{"compound": "Sc8C3O", "space_group": "R-3m", "system": "In substituting for Sc (next to 3 C), 1 in 16", "method": "TM", "density of states within about 0.4 eV of the Fermi energy [states/eV per atom]": 0.665}
{"compound": "Mg₄ZnHgAs₄", "space_group": "P3m1", "system": "-1.5% uniaxial strain along [0001]", "method": "HSE", "strong-absorption onset (α = 10 μm⁻¹) [eV]": 2.019, "reflectivity R(λ = 589 nm) [%]": 38.83, "index of refraction at 589 nm": 4.209, "k (589 nm)": 0.625, "index of refraction at 193 nm": 1.334, "k (193 nm)": 2.628}